Si$_{36}$C$_{40}$N$_{24}$ glass (at.%, ρ = 2.122 g/cm³) by r2SCAN+rVV10 (remark: a learned potential made the glass) -> k$_{min}$(300 K) in the Cahill-Pohl model 1.3 W/(m·K), Cahill-Pohl minimum thermal conductivity at high temperature 1.8 W/(m·K), longitudinal speed of sound 8.71 km s⁻¹, transverse sound velocity 5.07 km s⁻¹